First-principles data

Task: estimate the DFT (r2SCAN) result for Ba2 N2 O11 Ti6 (C2/m, No. 12).
Answer: cell volume V 537.6 Å³, number of formula units Z 2 and volume per atom 12.80 Å³